Computed values

tetragonal intermetallic La<sub>2</sub>RhGa<sub>4</sub>Sn<sub>2</sub> (I4/mmm, No. 139) by DFT (r2SCAN) => Sn 5p PDOS per atom integrated over occupied states 2.4, Sn 5p-band center vs. E<sub>F</sub> (occupied states) -3.32 eV